Computed values

Calculations on Zr2AuC [R-3m] with SOGGA yield a volume of the conventional unit cell (hexagonal axes) of 197.6 Å³ and a number of formula units Z of 3.

With PET-OMAD-S (machine-learned potential), we obtain for Ge4SeTe3 [C2/m] a unit cell volume (16 atoms) of 393.8 Å³.

Calculations on NiSn [P63/mmc] with optB88-vdW yield a volume of the conventional unit cell of 70.96 Å³ and a number of atoms in the cell of 4.

With HSE, we obtain for AgHg2GaS2Se2 [Cm] a cell volume (16 atoms) of 410.5 Å³.

With rev-vdW-DF2, we obtain for PdBrF [P21] a unit cell volume of 122.3 Å³ and a number of formula units Z of 2.

With r²SCANh, we obtain for CaAg8Zn15Al8O32 [I-4] a cell volume of 1560 Å³, a number of formula units Z of 2 and a volume per atom of 12.19 Å³.

Calculations on NaSr2AcTe2Se2 [P2/m] with PET-OMat-S (machine-learned potential) yield a unit cell volume of 273.5 Å³ and a number of formula units Z of 1.

Calculations on Cu3AlGeS5 [Cc] with r²SCAN yield a unit-cell volume (Z = 4) of 731.2 Å³.

Calculations on alpha-quartz SiO2 [P3221] with GGA-PBEsol yield a unit-cell volume of 116.0 Å³ and a number of atoms in the cell of 9.

Calculations on B32 LiIn with DFT-LDA yield a unit-cell volume of 296.7 Å³ and a number of atoms in the cell of 16.

Calculations on HfSiAs [P4/nmm] with r²SCAN yield a unit-cell volume (6 atoms) of 106.0 Å³.

Calculations on Mg2ScOsO6 [R3] with r²SCAN yield a unit cell volume (hexagonal axes, 30 atoms) of 325.2 Å³.

Calculations on TlInZnSiTe4 [I222] with BEEF-vdW yield a unit cell volume of 522.3 Å³, a number of atoms in the cell of 16 and a volume per atom of 32.64 Å³.

Calculations on AuGa4 [Ccce] with GGA-PBEsol yield a unit cell volume (Z = 4) of 366.7 Å³.

With HSE, we obtain for BaInO6I [P312] a volume of the unit cell (9 atoms) of 144.7 Å³.

Calculations on ScIn2Al [I-4m2] with AM05 yield a conventional cell volume of 166.2 Å³ and a number of formula units Z of 2.